DFT results

Q: What does r2SCAN give for Au₆CaSb₂ (C2/m, #12)?
A: The volume is 22.7 Å^3/atom.

Q: What does r2SCAN give for AgSeO₃ (P2₁/m, #11) (+4.5% biaxial strain in the (001) plane)?
A: The lowest zone-center optical phonon frequency (negative if imaginary) is -280.2 cm-1.